Simulation summary

tetragonal Nb2PtTi (No. 131) by GGA-PBEsol => volume of the conventional unit cell 131.8 Å³, number of formula units Z 2, volume per atom 16.47 Å³